K<sub>2</sub>PuHfTe<sub>4</sub> [P2/m, No. 10]; r2SCAN+rVV10; spin polarisation of current: 96 %
Li2AgCrCl6 [R3]; r2SCAN+U; calculated band gap: 2.0 eV
Sr4H5F3 [P-43m]; DFT (PBEsol); formation energy: -1.8 eV per atom
CoNiRhPt [I-4m2, No. 119]; DFT (r2SCAN); magnetisation: 1.01 T; spin polarisation at Fermi level: -51 %
AlIn<sub>3</sub>Sb<sub>2</sub>Bi<sub>2</sub> [Fmm2, No. 42]; DFT (r2SCAN); highest zone-centre vibration of the computed cell: 282.7 cm⁻¹; energy of mixing from In2SbBi and Al2SbBi in the P-4m2 structure: 3.386 meV/atom
NaTlTe2 [P-6m2]; r2SCAN+rVV10; electrons per atom (filled shells, Tl 6s): 1.9; band centre from the Fermi level (filled shells, Tl 6s): -5.19 eV; electrons per atom (filled shells, Tl 6p): 1.2; electrons per atom (filled shells, Te 5s): 1.8; band centre from the Fermi level (filled shells, Te 5s): -11.00 eV; electrons per atom (filled shells, Te 5p): 4.4
Cs<sub>4</sub>Au<sub>3</sub>Tl [Pmm2, No. 25]; DFT (r2SCAN); electrons per atom (filled shells, Cs 5p): 6.0; band centre from the Fermi level (filled shells, Cs 5p): -10.39 eV; electrons per atom (filled shells, Au 5d): 9.9; band centre from the Fermi level (filled shells, Au 5d): -3.92 eV; electrons per atom (filled shells, Tl 6s): 1.8; band centre from the Fermi level (filled shells, Tl 6s): -6.62 eV
Sr<sub>2</sub>CaPbTe<sub>4</sub> [P2/m, No. 10]; evGW0@r2SCAN; calculated smallest direct gap: 3.164 eV
NiSb<sub>2</sub>F<sub>8</sub> [C2/c, No. 15]; hybrid DFT (HSE06); calculated least direct gap: 5.86 eV; calculated band gap with spin-orbit coupling: 5.75 eV
Ba<sub>2</sub>Cu<sub>2</sub>HfSe<sub>5</sub> (10-1) surface [C2/m, No. 12], terminated by Cu over Se; r2SCAN+rVV10; surface energy: 0.4 J/m²
Ca2Au3Si [Pmm2]; DFT (PBEsol); lowest optical phonon at the zone centre (negative if imaginary): 54.95 cm⁻¹
ScGe/AlGaN<sub>2</sub> (0001) Schottky contact; r2SCAN with HSE06 band edges (remark: this method failed its lab check); electron barrier: 1.40 eV; hole barrier: 2.78 eV